{"compound": "hexagonal CaSc2O4", "space_group": "#174", "method": "DFT (r2SCAN)", "magnetic moment [μB/formula unit]": 0.00}
{"compound": "triclinic CuWO4", "method": "rev-vdW-DF2", "remark": "in its own antiferromagnetic order", "net magnetisation per formula unit [Bohr magnetons]": 0.00}
{"compound": "hexagonal Ni7Si", "space_group": "#187", "method": "DFT (LDA)", "remark": "another spin order may be lower", "magnetic moment per formula unit [μB]": 1.78}
{"compound": "GeS2", "space_group": "P42/nmc", "method": "r2SCAN+rVV10", "total magnetic moment [μB/formula unit]": 0.00}
{"compound": "tetragonal K6O", "space_group": "#139", "method": "DFT (r2SCAN)", "total spin moment per formula unit [μB]": 0.00}
{"compound": "orthorhombic Sr2Ti3O8", "space_group": "#65", "method": "hybrid DFT (HSE06)", "total spin moment [μB/formula unit]": 0.00}
{"compound": "orthorhombic Ti2CoPd5", "space_group": "#63", "method": "DFT-PBEsol", "magnetic moment [μB per formula unit]": 0.68}
{"compound": "monoclinic HfVSi2O7", "space_group": "#5", "method": "HISS", "remark": "other calculations of this phase find no net moment", "total spin moment [μB/formula unit]": 3.00}
{"compound": "rhombohedral Mg12Bi7Sb", "space_group": "#148", "method": "DFT (r2SCAN)", "net magnetisation per formula unit [Bohr magnetons]": 0.00}
{"compound": "triclinic Mg8Zn3GeTe12", "space_group": "#1", "method": "r2SCAN+rVV10", "total magnetic moment [μB/formula unit]": 0.00}
{"compound": "double perovskite Ba2NiWO6", "method": "PBE0", "remark": "other calculations of this phase find no net moment", "net magnetic moment [μB/formula unit]": 2.0}
{"compound": "tetragonal Fe7Ga", "space_group": "#139", "method": "AM05+SOC", "magnetic moment per formula unit [μB]": 15.63}
{"compound": "MgVPt2", "space_group": "P4/mmm", "method": "DFT (r2SCAN)", "net magnetisation [μB per formula unit]": 0.00}
{"compound": "orthorhombic FePt3B2", "space_group": "#42", "method": "hybrid DFT (HSE06)", "remark": "another spin order may be lower", "magnetic moment [μB/formula unit]": 3.52}
{"compound": "tetragonal CoFe3", "space_group": "#123", "method": "rSCAN", "total magnetic moment [μB per formula unit]": 9.69}
{"compound": "monoclinic TiTa2VS8", "space_group": "#10", "method": "r2SCAN+D3(BJ)-ATM", "remark": "another spin order may be lower", "magnetic moment [μB per formula unit]": 1.88}
{"compound": "orthorhombic AgCdAlTe3", "space_group": "#21", "method": "hybrid DFT (HSE06)", "net magnetic moment [μB/formula unit]": 0.00}
{"compound": "cubic Sr2HgPb", "space_group": "#225", "method": "DFT (r2SCAN)", "total magnetic moment [μB per formula unit]": 0.00}
{"compound": "monoclinic Cd4(SH)S3Br", "space_group": "#11", "method": "r2SCAN+rVV10", "total spin moment [μB per formula unit]": 0.00}
{"compound": "rhombohedral LaFeO3", "method": "DFT (LDA)", "remark": "other calculations of this phase find no net moment", "total spin moment per formula unit [μB]": 2.46}
{"compound": "tetragonal Na2PdH2", "space_group": "#139", "method": "r2SCAN+rVV10", "magnetic moment per formula unit [μB]": 0.00}
{"compound": "tetragonal Hf5Te4", "space_group": "#87", "method": "DFT-PBEsol", "magnetic moment [μB/formula unit]": 0.00}
{"compound": "cubic CoGa2O4", "space_group": "#227", "method": "DFT-PBE", "net magnetic moment [μB/formula unit]": 0.00}
{"compound": "orthorhombic GdPt", "space_group": "#62", "method": "AM05", "magnetic moment [μB/formula unit]": 7.13}
{"compound": "SrHf2O4F2", "space_group": "Pbcn", "method": "r2SCAN+rVV10", "total magnetic moment [μB per formula unit]": 0.00}
{"compound": "TlMnHfS3", "space_group": "Cmcm", "method": "DFT (r2SCAN)", "net magnetisation [μB per formula unit]": 0.00}
{"compound": "RaSr2Ca", "space_group": "Fm-3m", "method": "DFT (r2SCAN)", "net magnetic moment [μB per formula unit]": 0.00}
{"compound": "orthorhombic MnPd3PtZn3", "space_group": "#47", "method": "DFT (LDA)", "remark": "another spin order may be lower", "magnetic moment per formula unit [μB]": 4.47}
{"compound": "orthorhombic LaPt12B6", "space_group": "#36", "method": "DFT (r2SCAN)", "magnetic moment [μB/formula unit]": 0.00}
{"compound": "cubic LaH2", "method": "r2SCANh", "magnetic moment [μB/formula unit]": 0.00}
{"compound": "trigonal Hf4C3F2", "space_group": "#164", "method": "r2SCAN+rVV10", "magnetic moment per formula unit [μB]": 0.00}
{"compound": "triclinic Rh2Pd13", "space_group": "#2", "method": "DFT (r2SCAN)", "net moment per formula unit [μB]": 8.50}